Simulation summary

When MgBeSn2As4 (space group I-4) is calculated with DFT-HSE06, the complexity factor of the electrons in HSE06 is 1.8, the electron mass in HSE06, in the lightest direction is 0.17 mₑ, the electron mass in HSE06, in the heaviest direction is 0.28 mₑ, the least vertical distance from the electrons' band to the next, near its edge, in HSE06 is 0.39 eV, the assured complexity factor of the electrons in HSE06 is 0.9 and the assured density-of-states mass of the electrons in HSE06 is 0.12 mₑ.